r2SCAN+rVV10+SOC predicts that SrGe4Se2S3 [Immm, #71] has a computed energy band gap of 0.60 eV.